First-principles data

Crystal	Space group	Method	Isochoric heat capacity (50 K) [J/(mol K)]	Isochoric heat capacity (100 K) [J/(mol K)]	Isochoric heat capacity (200 K) [J/(mol K)]	Isochoric heat capacity (298 K) [J/(mol K)]	Isochoric heat capacity (600 K) [J/(mol K)]	Isochoric heat capacity (1000 K) [J/(mol K)]	experimental value
Sr2PbF6	Immm	r2SCAN meta-GGA	49.5	123.3	187.2	206.1	219.6	223.2	-
Cu8O7	Cm	r2SCAN meta-GGA	64	146	248	300	352	366	-
Zn2Ga2O5	R3m	r2SCAN meta-GGA	25.2	71.1	136.8	172.8	208.8	218.7	-
InSiTe	R-3m	r²SCAN+rVV10	27.3	47.1	63.9	69.3	73.2	74.4	-
HgCdTe2	P3m1	r²SCAN+rVV10	57.6	84.0	95.2	97.6	99.2	99.6	-
beta-Mg3As2	P-3m1	r2SCAN meta-GGA	30.5	72.5	105.5	115.5	122.5	124.0	-
La2PtO4	Cmce	r2SCAN meta-GGA	32.9	74.2	123.9	146.3	166.6	171.5	-
Cu(NO3)2	P-1	r²SCAN+rVV10	26.1	65.7	109.8	136.8	184.5	207.0	-
Ba2MgSi2O7	C2/c	r2SCAN meta-GGA	44	100	169	212	268	287	-
CaNb3O6	Immm	r2SCAN meta-GGA	19	71	153	194	233	243	-
RhIn3	P4_2/mnm	r2SCAN meta-GGA	48.4	77.6	92.8	96.4	98.8	99.6	-
BiSe2	C2/m	r²SCAN+rVV10	38.1	59.7	70.2	72.6	74.4	74.7	-
YBiSe3	P2_1/m	r²SCAN+rVV10	55.5	96.0	116.0	120.5	123.5	124.5	-
Sc(TeO3)F	Pnna	r2SCAN meta-GGA	21.6	54.0	96.6	117.6	139.8	145.8	-
VPt3	Pm-3m	r2SCAN meta-GGA	34.0	70.4	90.8	95.6	98.8	99.2	-
Mn2Hf3S8	C2/m	r2SCAN meta-GGA	79	177	268	296	317	321	-
CuMg5O6	C2/m	r2SCAN meta-GGA	10	61	169	226	278	292	-
Zr2Ni21B6	Fm-3m	r2SCAN meta-GGA	90	304	531	618	693	713	-
Sr3V2O6	P-1	r²SCAN+U	35	101	187	226	261	270	-
CsMnGa2(PO4)3·2H2O	C2/c	r²SCAN+U	72	170	302	385	508	560	-
Cs2LiVS4	Fddd	r²SCAN+rVV10	74.4	116.8	159.2	177.6	193.6	197.6	-
Zn3SeS2	Cc	r2SCAN meta-GGA	39.6	84.0	124.8	137.4	146.4	148.2	-
MnGaTeO6	C2/c	r²SCAN+U	16.2	54.0	122.4	162.9	205.2	216.9	-
AgAuGa2O4	P-6m2	r2SCAN meta-GGA	33.6	72.8	128.8	158.4	187.2	195.2	-
Cs3Mo2Cl9	P6_3/mmc	r²SCAN+U+rVV10	146	241	309	330	344	347	-
Y6Pt13Ga4	Im-3m	r2SCAN meta-GGA	246	435	531	554	568	573	-
La2TeS2	Immm	r²SCAN+rVV10	47.5	86.0	111.5	118.5	123.0	124.0	-
Sr3Al2WO9	P-3m1	r2SCAN meta-GGA	39	116	225	284	345	363	-
Ag2ZnIn2S5	Cm	r2SCAN meta-GGA	87	150	211	230	244	248	-
scacchite (MnCl2)	R-3m	r²SCAN+U+rVV10	20.4	46.5	65.4	70.2	73.8	74.4	heat capacity 72.97 J/(mol K) (298 K)
ZnInAlO4	Cmcm	r2SCAN meta-GGA	18.2	51.1	100.8	128.8	160.3	168.7	-
Cs2Li2SiO4	P-1	r2SCAN meta-GGA	46.8	84.6	136.8	168.3	205.2	216.9	-